First-principles data

Compound & Symmetry & System & Theory & Remark & Result \\
\hline
Cu3 F2 Se2 & P21/c, No. 14 & - & DFT-r2SCAN & - & second-order elastic constant C46 -7.6 GPa \\
Al1 Co2 Si1 & P4/mmm, No. 123 & - & RPA@PBEsol & doubtful: it includes the strain energy of another functional's geometry & E_mix (ref. CoSi and CoAl, both Pm-3m) -55.09 meV per atom \\
Au(111) on WO3(001) (monoclinic tungsten trioxide structure) & - & - & r²SCAN+rVV10 with HSE06 band edges & - & Schottky barrier height for electrons 0.493 eV \\
Ag1 Mg8 Pt2 & C2/m, No. 12 & - & DFT-r2SCAN & - & volume 20 A^3/atom \\
Ba5 O9 Pt2 & P321, No. 150 & interstitial H atom & r²SCAN with HSE06 band edges & - & ZPL energy for hole capture by the 0 charge state 2.10 eV; classical energy barrier for hole capture by multiphonon emission at charge 0 0.09 eV \\
Ag1 Ba1 S3 Sc1 & P21/m, No. 11 & - & HSE06 + spin-orbit coupling & - & relaxation-time-normalized electrical conductivity of the undoped crystal along its most conductive axis at 900 K 0.00035 ×10¹⁸ per Ω m s; undoped electrical conductivity over relaxation time along the second principal axis at 900 K 0.00019 ×10¹⁸ per Ω m s; smallest principal value of intrinsic σ/τ at 900 K 3.4e-05 ×10¹⁸ per Ω m s \\
Ni6Pt5Cu & Immm & - & DFT-r2SCAN & - & N_3d(E_F) of Ni in states/(eV·Ni atom) 1.49; N_5d(E_F) of Pt in states/(eV·Pt atom) 0.65; N_3d(E_F) of Cu in states/(eV·Cu atom) 0.29 \\
Pd1 Pt1 Y2 & Pmn21, No. 31 & - & DFT-r2SCAN & - & bulk modulus B 100 GPa \\
Cl4 Hf1 I2 Tl2 & C2/m, No. 12 & - & r²SCAN+rVV10 & - & electron DOS effective mass 3.6 mₑ; effective density of states in the conduction band at 300 K 1.7e+20 per cm³; energy offset of the second conduction band from the first 0.00 eV; hole eff. mass 1.1 mₑ; density of states effective mass of holes 2.6 mₑ; effective density of states in the valence band at 300 K 1.1e+20 per cm³ \\
Be1 Mg1 S2 & Cm, No. 8 & - & DFT-HSE06 & - & calculated direct band gap 4.49 eV; calculated electronic band gap E_g with SOC included 4.29 eV \\
NbAs6O12 & R-3 & - & DFT-PBEsol & - & heat of formation -1.5 eV atom⁻¹ \\
K1 Nb1 O7 Se2 & Cmc21, No. 36 & - & r²SCAN+rVV10 & - & E above hull 0.0 meV per atom; cohesive energy 4.76 eV atom⁻¹; crystal density 4.13 g/cm3 \\
Ba3 La1 Mn2 O8 & Amm2, No. 38 & - & DFT-HSE06 & - & calculated energy gap 0.0 eV \\
Al1 Hf2 Ni2 & Cmmm, No. 65 & - & DFT-r2SCAN & - & mean Bader charge on hafnium atoms 1.42 e; mean Bader charge on nickel atoms -1.65 e; mean Bader charge on aluminum atoms 0.46 e \\
Cu2ZnTiTe4 & P-42m & temperature: 900, bands: hse06, carriers: holes, doping: 19 & AMSET without the carriers' screening of phonons (r²SCAN's bands fitted to HSE06's, with spin-orbit coupling) & - & Seebeck coefficient calculated with AMSET at 900 K and a hole concentration of 10¹⁹ cm⁻³ 435 uV/K \\
Br3 K1 Sr1 & R-3, No. 148 & - & r²SCAN+rVV10 & - & NN Sr–Br separation 3.02 Å; NN K–Br separation 3.21 Å \\
C20H39N5O7 & P1, No. 1 & - & r²SCAN+rVV10 & - & hole effective mass m_h* at 4° from [100] 4.8 mₑ; effective mass of holes at 9° to the b-axis 22 mₑ \\
O4 Pa2 S1 & R-3m, No. 166 & - & r²SCAN shifted to the HSE06 gap & - & n_⊥c (λ = 589 nm) 3.17; refractive index along the c axis at 589 nm 3.16 \\
Fe3 Mg1 Ni2 O24 P6 Sb1 & P1, No. 1 & - & DFT-HSE06 & - & maximum absolute local magnetic moment on Fe (atomic-sphere integration) 4.05 μ_B; maximum absolute local magnetic moment on Ni (atomic-sphere integration) 1.76 μ_B \\
As1 Cu1 Na2 S4 & I-42m, No. 121 & - & GW (G0W0@HSE06) & - & calculated energy gap 2.5 eV \\
Cd3 Pb1 S3 Se1 & R3m, No. 160 & at 6 GPa & DFT-r2SCAN & - & calculated minimum vertical band gap 1.530 eV \\
ordered Mg0.25Zn0.75S & P-43m, No. 215 & Gd dopant on a Zn site & r²SCAN with HSE06 band edges & further charges may be stable; 4f levels left out & (+1/−1) defect level above the top of the valence band 3.47 eV; (+1/−1) defect level below the bottom of the conduction band 0.10 eV \\
Si5 Ta4 V2 & Ibam, No. 72 & - & DFT-r2SCAN & - & real part of the relative permittivity at 633 nm 2.5; imaginary part of the relative permittivity at 633 nm 19 \\
Ge2 Pd8 Sn1 & Immm, No. 71 & - & DFT-r2SCAN & - & 4d orbital population per Pd atom (occupied states) 9.3; occupied Pd 4d band centre relative to E_F -3.08 eV; 5s orbital population per Sn atom (occupied states) 1.3; occupied Sn 5s band centre relative to E_F -8.26 eV; 5p orbital population per Sn atom (occupied states) 2.5; occupied Sn 5p band centre relative to E_F -4.30 eV \\
Br12 Cr1 Cs4 Sn1 & R-3m, No. 166 & - & r²SCAN+rVV10 & - & mean density of states in a window of roughly ±0.4 eV centred on E_F 0.883 states/eV per atom; degree of spin polarisation around E_F 24.83 %; largest local magnetic moment (spin contribution) 2.568 μ_B \\
P4 Rh6 Zn1 & P-6m2, No. 187 & - & DFT-r2SCAN & - & ε″ (interband, 0.5 eV) 42; ε″ (interband, 0.75 eV) 24; ε″ (interband, 1 eV) 23; ε″ (interband, 1.25 eV) 25; ε″ (interband, 1.5 eV) 24; ε″ (interband, 2 eV) 18 \\
PbSe(100) covered by Ca3BiN(100) & - & - & r²SCAN+rVV10 & - & work of separation 0.96 J/m2; closest atomic contact across the interface 2.25 Å \\
ordered Cd0.125Zn0.875Se & F-43m, No. 216 & Zn on the Cd site, under the most favorable growth conditions for the defect & r²SCAN with HSE06 band edges & Its formation energy is below zero at every Fermi level, so either the crystal takes up this defect in bulk, or a competing phase that would limit it isn't listed & defect formation energy ΔH_D,q (q = 0, E_F = E_V) -0.24 eV \\
Sr3Ca3SnS8 & R-3m & -1.5% uniaxial strain along [11-20] & DFT-HSE06 & - & calculated minimum vertical band gap 2.046 eV \\
Mg1 Mo2 O4 & F-43m, No. 216 & temperature: 300 & DFT-r2SCAN & - & lattice thermal conductivity along [001] at 300 K obtained by solving the BTE with r2SCAN force constants 11.12 W/(m·K) \\
WO3(001)/GaP(100) & - & - & r²SCAN+rVV10 with HSE06 band edges & - & valence band offset (film relative to the substrate) -1.52 eV; conduction band offset (film relative to the substrate) -2.07 eV \\
Ge1 La1 N1 Ni2 & Cmcm, No. 63 & - & DFT-r2SCAN & - & ε″ (interband, 0.5 eV) 59; ε″ (interband, 0.75 eV) 37; ε″ (interband, 1 eV) 28; ε″ (interband, 1.25 eV) 24; ε″ (interband, 1.5 eV) 24; ε″ (interband, 2 eV) 14 \\